Computed values

r2SCAN+rVV10 run on P41212 TeO2(101) on I41/amd ZrSiO4(110) finished: separation work = 0.780 J/m^2, shortest nearest-neighbour distance across the interface = 2.09 Å, interfacial dipole shift = -0.792 eV